Simulation summary

r²SCAN gives Ti2Mn2Sn (space group Cmmm) a net magnetic moment of 4.09 μB/formula unit.